Computed values

With r2SCAN meta-GGA, we obtain for monoclinic Tm₅S₇ [C2/m, no. 12] (remark: metallic, and in good metals electrons carry most of the heat) a bulk-to-shear modulus ratio of 1.95, a longitudinal wave velocity of 4.67 km s⁻¹, a transverse acoustic velocity of 2.58 km s⁻¹, a Debye velocity of 2.87 km s⁻¹, a Debye temp. of 307 K and an amorphous limit of the lattice thermal conductivity of 0.70 W m⁻¹ K⁻¹.
Calculations on a Li-on-Si antisite in wurtz-stannite Li₂CdSiS₄ with HSE06 hybrid DFT (remark: further charges may be stable) yield a trap level E_t − E_v (3+/1+) of 0.68 eV, a trap depth E_c − E_t (3+/1+) of 3.18 eV, a trap level E_t − E_v (1+/1-) of 1.75 eV, a trap depth E_c − E_t (1+/1-) of 2.12 eV, a trap level E_t − E_v (1-/3-) of 2.76 eV and a trap depth E_c − E_t (1-/3-) of 1.10 eV.
With r2SCAN meta-GGA, we obtain for monoclinic HfZn₂Ga₅ [C2/m, no. 12] a shear modulus of 34.2 GPa, an elastic modulus of 89.9 GPa, a Poisson ratio of 0.32, a crystallographic density D_x of 8.17 g/cc, a bulk modulus of 77.3 GPa and an A_U of 1.8.
With r2SCAN shifted to the HSE06 gap, we obtain for monoclinic Sr₂(OH)₂IBr [Cm, no. 8] a n at 589 nm along the indicatrix axis 11° from the crystallographic c axis of 1.77, a n_b(589 nm) of 1.78 and a principal refractive index at 589 nm (29° from a) of 1.78.
With r2SCAN+rVV10, we obtain for the (0001) hexagonal La₃TiBi₅ surface [P6₃/mcm, no. 193] (a half layer of TiBi₂ termination above La₃Bi₃) a mean tensile surface stress (τ_11 + τ_22)/2 of 0.5 N/m.
Calculations on CuAu12Al6 [R-3] with r2SCAN meta-GGA yield an Al quadrupolar coupling magnitude of 6.54 MHz and an Al NQR frequency ν_NQR (highest line) of 1.80 MHz.
Calculations on a disordered solid solution of Bi₁.₅Lu₀.₅Ru₂O₇ [Fd3̄m, no. 227] with r2SCAN meta-GGA yield an enthalpy of formation of -1.53 eV atom⁻¹.
Calculations on chalcopyrite AgInTe₂(001)/cubic InSb(100), fit 2 with r2SCAN+rVV10 yield a shortest interatomic distance across the interface of 2.72 Å.
Calculations on monoclinic Li₂SrGeO₂S₂ [C2, no. 5] with r2SCAN shifted to the HSE06 gap yield a zero-frequency electronic refractive index of 1.95, an optical dielectric constant of 3.79, a real refractive index (589 nm) of 2.00, a long-wavelength refractive-index anisotropy of 0.159, a birefringence at 589 nm of 0.183 and a ν_d of 26.
With r2SCAN meta-GGA, we obtain for tetragonal CaNi₄Zn₈ [I4/mmm, no. 139] a reflectivity (450 nm) of 55 %, a reflectivity (550 nm) of 54 %, a reflectivity (633 nm) of 56 % and a reflectivity (650 nm) of 56 %.
Calculations on In2UI4Cl2 [C2/m] with r2SCAN+rVV10 yield a NN U–Cl separation of 2.54 Å, a NN U–I separation of 3.04 Å and a NN In–I separation of 3.43 Å.
Calculations on antimony-121 Mössbauer spectra of orthorhombic Y₄GeCSb [Cmcm, no. 63] with r2SCAN meta-GGA yield an isomer shift (IS) at the Sb site relative to InSb of 1.79 mm/s, a signed quadrupole coupling constant (QCC) of Sb of 4.42 mm/s, an EFG tensor eigenvalue V_zz for Sb of -10.1 ×10²¹ V/m² and a (V_xx − V_yy)/V_zz at the Sb site of 0.12.
Calculations on tetragonal YSc₂AgN [P4/mmm, no. 123] with r2SCAN meta-GGA yield an Y 4d orbital occupancy per atom of 2.1, a band center ε_4d − E_F of occupied Y states of -2.03 eV, a Sc 3d orbital occupancy per atom of 1.7, a band center ε_3d − E_F of occupied Sc states of -1.89 eV, an Ag 4d orbital occupancy per atom of 9.7 and a band center ε_4d − E_F of occupied Ag states of -4.83 eV.
Calculations on mobile holes (h⁺) in triclinic Sr₃Ga₃N₅ [P1̄, no. 2] with HSE06 + SOC yield a largest ratio of power factor to scattering time at room temperature of 8.9 ×10¹⁰ W/(m K² s), a largest ratio of power factor to scattering time at 600 K of 17 ×10¹⁰ W/(m K² s) and a largest ratio of power factor to scattering time at 900 K of 21 ×10¹⁰ W/(m K² s).
With r2SCAN meta-GGA, we obtain for a disordered solid solution of MgSiPAs [I4̄2d, no. 122] a mean Mg–P NN distance of 2.55 Å, a mean Mg–As NN distance of 2.61 Å, a mean Si–P NN distance of 2.26 Å and a mean Si–As NN distance of 2.35 Å.
With r2SCAN meta-GGA, we obtain for rhombohedral TiVRu₄Ge₂ [R3̄m, no. 166] a crystallographic density D_x of 9.90 g/cc, an energy above the convex hull of competing phases of 1 meV atom⁻¹, an E_coh of 5.88 eV atom⁻¹ and an electronic DOS g(E_F) of 0.06 per eV per atom.
Calculations on monoclinic RbHS [P2₁/m, no. 11] ((010) plane strained biaxially by +1.5%, remaining dimensions unchanged) with GGA-PBEsol yield a lowest zone-centre optic mode frequency (negative when imaginary) of 31.31 cm^-1, an ε_∞ (isotropic average) of 2.867 and a directionally averaged long-wavelength refractive index of 1.693.
Calculations on Cs2PdH6 [Fm-3m] (on the lattice of Rb2PdH6) with SOGGA yield a Voigt–Reuss–Hill shear modulus of 4.76 GPa, an isotropic Young's modulus in the Voigt–Reuss–Hill (VRH) scheme of 13.42 GPa, a C11 of 30.69 GPa, a C12 of 22.21 GPa and a C44 of 5.14 GPa.
With r2SCAN meta-GGA, we obtain for monoclinic Co₃Rh₂Ir₄ [C2/m, no. 12] a volume magnetization μ_0M of 0.72 T and a DOS spin polarization at E_F of -21 %.
With HSE06 hybrid DFT, we obtain for PbMg2HgTe4 [P2/m] an average volume per atom of 29.2 Å3/atom.
With r2SCAN+rVV10, we obtain for monoclinic SrNb₂O₆(011)/monoclinic InNbO₄(111̄) a work of separation of 0.81 J/m^2, a shortest interatomic distance across the interface of 2.19 Å and an interfacial dipole of -1.49 eV.
With r2SCAN meta-GGA, we obtain for Cu3Au-type Ni₃Sn a CIELAB lightness of 84, a CIELAB a* (+ red, − green) of 0.00, a color parameter b* of 15 and a CIELAB chroma C* of 15.
Calculations on the O self-interstitial in tetragonal BaAg₂O₂ [I4₁/amd, no. 141] (reservoirs: phases into which the host would decompose) with r2SCAN with HSE06 band edges (remark: further charges may be stable) yield a formation energy ΔE_f with the Fermi level at the center of the bandgap of 1.36 eV.
Calculations on rhombohedral MgIn₂HfO₆ [R3, no. 146] (-4.5% [112̄0] uniaxial strain) with HSE06 hybrid DFT yield a lattice parameter a of 5.409 Å, a unit-cell parameter c of 14.60 Å, a crystallographic density D_x of 7.369 g/cc, a mean nearest-neighbour distance of 2.045 Å, a min. Mg–1NN distance of 2.016 Å and a distance from Mg to its farthest first-shell neighbor of 2.288 Å.